Calculated properties

Compound	Symmetry	Theory	Result
RbKAg2Po2	P-3m1, #164	HSE	calculated min. direct gap 0.45 eV; calculated E_gap with SO coupling 0.00 eV
Hf2Ni2GaBi	I-42d, #122	HSE	calculated min. direct gap 0.43 eV; calculated E_gap with SO coupling 0.40 eV; calculated minimum direct band gap with spin-orbit coupling 0.40 eV